Calculated properties

Compound & Space group & Functional & Result \\
\hline
SrHfO$_3$ (strontium hafnium oxide) & No. 99 & r2SCAN & C11 358 GPa; C12 80.7 GPa; C13 83.1 GPa; C33 313 GPa; C44 74.2 GPa; C66 87.4 GPa \\
film of monoclinic MgV$_2$O$_6$(001) on orthorhombic ZnGeN$_2$(100) & - & r²SCAN+rVV10 with HSE06 band edges & VBO (MgV$_2$O$_6$ relative to ZnGeN$_2$) -2.00 eV; CBO (MgV$_2$O$_6$ relative to ZnGeN$_2$) -1.28 eV \\